First-principles data

crystal  symmetry  functional  result
Sc2AsTe  R-3m  r2SCAN  unit cell volume (hexagonal axes) 275.2 Å³; number of formula units Z 3
MoO3  Pnma  HSE06  cell volume V (16 atoms) 233.9 Å³; volume per atom 14.62 Å³
tetragonal GdAg2  I4/mmm, #139  r2SCAN  cell volume (Z = 2) 130.6 Å³; volume per atom 21.76 Å³
Sr3Se2Te  P-3m1  TM  volume of the unit cell (Z = 1) 194.4 Å³
CsLiPb2  Fd-3m  PBE  unit-cell volume 2607 Å³; number of formula units Z 16; volume per atom 40.74 Å³
elpasolite Rb2KGaF6  Fm-3m, #225  revPBE  cell volume (Z = 4) 761.7 Å³; volume per atom 19.04 Å³
TlLiI2  P4/mmm  RPBE  conventional cell volume (4 atoms) 147.9 Å³
monoclinic KEuPSe4  P21/m, #11  r2SCAN+rVV10  volume of the unit cell (14 atoms) 398.2 Å³
Tl2ErInI6  R3  r2SCAN+rVV10  volume of the unit cell (hexagonal axes) 1317 Å³; number of formula units Z 3
trigonal PdAuSn2  P-3m1, #164  PBE  conventional cell volume (Z = 1) 88.16 Å³
wurtzite beryllium oxide  P63mc, #186  vdW-DF3-opt2  volume of the conventional unit cell 27.81 Å³; number of atoms in the cell 4
trigonal BaPtWO6  P312, #149  r2SCAN+D3(BJ)  unit cell volume (Z = 1) 137.1 Å³
orthorhombic Ba4Te2I3  Immm, #71  r2SCAN  cell volume (Z = 2) 858.6 Å³
Tl2UBr4F2  C2/m  r2SCAN+U  conventional cell volume 537.7 Å³; number of formula units Z 2
rhombohedral germanium selenide  -  rev-vdW-DF2  unit cell volume (hexagonal axes) 138.6 Å³; number of atoms in the cell 6; volume per atom 23.10 Å³
trigonal Pb2CGe  P3m1, #156  PBEsol  unit-cell volume (8 atoms) 196.4 Å³
hexagonal CsAcO2  P63/mmc, #194  r2SCAN  cell volume 182.6 Å³; number of formula units Z 2
BaAg2Sb4  Fddd  PBEsol  conventional cell volume 1643 Å³; number of atoms in the cell 56
BaCaAsI  R3m  r2SCAN+rVV10  cell volume (hexagonal axes) 427.1 Å³; number of formula units Z 3; volume per atom 35.59 Å³
tetragonal tricopper silicide  P4/mmm, #123  r2SCAN  unit cell volume 46.49 Å³; number of atoms in the cell 4
trigonal In2Au2Sn  P-3m1, #164  mBEEF  unit cell volume (5 atoms) 116.6 Å³; volume per atom 23.31 Å³
TaAs  I41md  r2SCAN  cell volume V (8 atoms) 139.3 Å³
tetragonal Al5PBi2Sb2  I-4m2, #119  MACE-MPA-0 (machine-learned potential)  cell volume V (20 atoms) 579.3 Å³
9R-barium ruthenate  R-3m, #166  vdW-DF2  unit cell volume (hexagonal axes) 675.9 Å³; number of atoms in the cell 45